Compound	Symmetry	Theory	Result
Sr2YCrO5	P4/nmm	r2SCAN+U	volume of the conventional unit cell (18 atoms) 254.9 Å³
TmMn4Al8	I4/mmm	GGA-PBE	volume of the conventional unit cell 389.0 Å³; number of atoms in the cell 26
TaTiC2	P4/mmm	GGA-PBEsol	volume of the conventional unit cell (4 atoms) 41.94 Å³
NaLaBi	I4/mmm	MACE-MPA-0 (machine-learned potential)	volume of the conventional unit cell 432.3 Å³; number of formula units Z 4